{"formula": "cesium bismuth bromide", "sg": "P-3m1, no. 164", "xc": "HSE06", "conventional cell volume (Z = 1) [Å³]": 577.1}
{"formula": "PdNi3Au3In5", "sg": "P3m1", "xc": "SG4", "conventional cell volume (12 atoms) [Å³]": 223.8}
{"formula": "NaTe", "sg": "C2/m", "xc": "rSCAN", "remark": "doubtful: the cell isn't fully relaxed", "conventional cell volume (8 atoms) [Å³]": 246.7, "volume per atom [Å³]": 30.83}
{"formula": "CoNi3", "sg": "Imm2, no. 44", "xc": "PBEsol", "conventional cell volume (8 atoms) [Å³]": 83.30}
{"formula": "CaRhAs", "sg": "P213", "xc": "r2SCAN+rVV10", "conventional cell volume (12 atoms) [Å³]": 254.8}
{"formula": "RbMgCl3", "sg": "Pm-3m", "xc": "r2SCAN", "conventional cell volume [Å³]": 125.3, "number of atoms in the cell": 5}
{"formula": "FeNiTi2O6", "sg": "R3, no. 146", "xc": "SevenNet-0 (machine-learned potential)", "conventional cell volume (hexagonal axes) [Å³]": 319.4, "number of atoms in the cell": 30}
{"formula": "InPNi2O6", "sg": "R3, no. 146", "xc": "CHGNet 0.3.0 (machine-learned potential)", "conventional cell volume (hexagonal axes) [Å³]": 300.8, "number of formula units Z": 3}
{"formula": "MgNi3S4", "sg": "P-43m, no. 215", "xc": "PET-OMat-S (machine-learned potential)", "conventional cell volume [Å³]": 138.0, "number of formula units Z": 1}
{"formula": "Ca3BiO6", "sg": "R-3", "xc": "r2SCAN", "conventional cell volume (hexagonal axes) [Å³]": 909.6, "number of atoms in the cell": 60, "volume per atom [Å³]": 15.16}
{"formula": "PtCo2Si6", "sg": "Immm, no. 71", "xc": "PBE", "conventional cell volume [Å³]": 250.8, "number of atoms in the cell": 18}
{"formula": "argutite (germania)", "xc": "PET-OMAD-S (machine-learned potential)", "conventional cell volume [Å³]": 56.51, "number of formula units Z": 2}
{"formula": "SnBi4S7", "sg": "P-3m1, no. 164", "xc": "vdW-DF-cx", "conventional cell volume (12 atoms) [Å³]": 303.3}
{"formula": "LuAg2", "sg": "I4/mmm, no. 139", "xc": "SevenNet-0 (machine-learned potential)", "conventional cell volume [Å³]": 124.3, "number of formula units Z": 2}
{"formula": "LaCu4Zn2", "sg": "I4/mmm, no. 139", "xc": "LDA", "conventional cell volume [Å³]": 202.4, "number of formula units Z": 2}
{"formula": "aluminium selenide", "sg": "Cc, no. 9", "xc": "r2SCANh", "conventional cell volume (20 atoms) [Å³]": 504.4}
{"formula": "Ni6AlSe2", "sg": "I4mm, no. 107", "xc": "PBEsol", "conventional cell volume (18 atoms) [Å³]": 230.8}
{"formula": "CuSiNS", "sg": "P6_3mc, no. 186", "xc": "LDA", "conventional cell volume [Å³]": 144.3, "number of formula units Z": 2}
{"formula": "PrRh4B4", "sg": "P42/nmc", "xc": "r2SCAN", "conventional cell volume (Z = 2) [Å³]": 215.6}
{"formula": "Al4As3Sb", "sg": "R3m", "xc": "HSE06", "conventional cell volume (hexagonal axes, 24 atoms) [Å³]": 585.6}
{"formula": "TlMnAsI6", "sg": "P312, no. 149", "xc": "r2SCAN+U+rVV10", "conventional cell volume (9 atoms) [Å³]": 352.5}
{"formula": "GeNb3C3Sn", "sg": "P3m1, no. 156", "xc": "rVV10", "conventional cell volume (Z = 1) [Å³]": 142.0}
{"formula": "SrYAu2Zn2", "sg": "P-3m1, no. 164", "xc": "PET-OMat-S (machine-learned potential)", "conventional cell volume [Å³]": 140.3, "number of atoms in the cell": 6}
{"formula": "Co3NiSi8", "sg": "Cmmm", "xc": "GFN1-xTB (tight binding)", "conventional cell volume [Å³]": 333.4, "number of atoms in the cell": 24}